Simulation summary

Al7 Cu24 Sc1 (#221), dilute-limit Sc incorporation by DFT (r2SCAN) → dopant heat of solution ΔH_sol -0.05 eV, dopant ΔH_sol at saturation 1.03 eV, dopant relaxation volume 7.5 Å³, Eb (solute–vacancy) 0.25 eV